Within r²SCAN, TcTi5La6Sb5AsO36 in C2 is found to have an incompressibility of 145 GPa.
AlMg2Tm3 in Cmmm was studied in r²SCAN, where its incompressibility equals 54 GPa.
C14H12CuN4O4 in P21/c was studied in r2SCAN+rVV10, where its incompressibility equals 20 GPa.
Within r2SCAN+U, Ni6OF11 in Cm is found to have an incompressibility of 123 GPa.
Within r²SCAN, Y4MgRh in F-43m is found to have an incompressibility of 55 GPa.
Within MACE-MPA-0 (machine-learned potential), Ba2Zn2SiPb in P-6m2 is found to have an incompressibility of 36 GPa.
Within r²SCAN, K4UO10P2 in P42/nmc is found to have an incompressibility of 54 GPa.
Within r²SCAN, TaSbO5 in C2/c is found to have an incompressibility of 222 GPa.
Within r²SCAN, Au3Pd4Nb in I4/mmm is found to have an incompressibility of 176 GPa.
AgC3N2H6S in P-1 was studied in r2SCAN+rVV10, where its incompressibility equals 18 GPa.
SrCa2Ag3 in P4/mmm was studied in r²SCAN, where its incompressibility equals 37 GPa.
Within r²SCAN, AgMgSrSi2 in I-4m2 is found to have an incompressibility of 66 GPa.
Within SevenNet-0 (machine-learned potential), Ni5SnSb in P4/mmm is found to have an incompressibility of 163 GPa.
BiSnP2 in R-3m was studied in r²SCAN, where its incompressibility equals 78 GPa.
Within r²SCAN, Pd3RhTe6 in R3 is found to have an incompressibility of 84 GPa.
TaNbSi4 in Cm was studied in PET-MAD-S 1.6 (machine-learned potential) (remark: doubtful: the cell is unstable against strain in DFT), where its incompressibility equals 121 GPa.
Within r²SCAN, ThCr2Si2-type Co2SmP2 is found to have an incompressibility of 142 GPa.
CoIr7 in I4/mmm was studied in MACE-MPA-0 (machine-learned potential), where its incompressibility equals 391 GPa.
Within r2SCAN+rVV10, Bi2Pd2Sr in P21/m is found to have an incompressibility of 75 GPa.
Ta2Ti3N4 in P-3m1 was studied in r²SCAN, where its incompressibility equals 293 GPa.
SnAgBa in Imm2 was studied in r²SCAN, where its incompressibility equals 41 GPa.
Mo2SiGe3 in Cm was studied in PET-OMAD-S (machine-learned potential), where its incompressibility equals 177 GPa.
AgW4 in I4/mmm was studied in MACE-MPA-0 (machine-learned potential), where its incompressibility equals 222 GPa.
PtRh5Mo2 in Amm2 was studied in r²SCAN, where its incompressibility equals 295 GPa.
Within r²SCAN, GaNi2Ge3 in P-4m2 is found to have an incompressibility of 122 GPa.
Within PBEsol, PtNi8La2Si in Immm is found to have an incompressibility of 162 GPa.
Within MACE-MPA-0 (machine-learned potential), Al3IrTi2 in Cmmm is found to have an incompressibility of 153 GPa.
Ga6N4PAs in P3m1 was studied in r²SCAN, where its incompressibility equals 130 GPa.
Within r2SCAN+rVV10, Rb2CdGeTe4 in I-42m is found to have an incompressibility of 21 GPa.
ZrTi5Te4 in Cmmm was studied in rVV10, where its incompressibility equals 50 GPa.
InRh3V2 in P4/mmm was studied in r²SCAN, where its incompressibility equals 204 GPa.
Zr3ScO in Pm-3m was studied in r²SCAN, where its incompressibility equals 120 GPa.